Cs2Li2SnCl6 [C2/m, no. 12] by r2SCAN+rVV10 => energy above hull 74 meV/atom, cohesive energy 3.38 eV/atom, density 3.02 g/cm³, formation energy with spin-orbit coupling -1.906 eV/atom
V3Rh7 [C2/m, no. 12] by r2SCAN meta-GGA => density of states within about 0.2 eV of the Fermi level 0.756 states/eV per atom
Ga5Al3N8 [Amm2, no. 38] by optPBE-vdW => calculated band gap 2.56 eV
Hg2SIBr [C2/m] by HSE06 hybrid DFT => calculated band gap 2.03 eV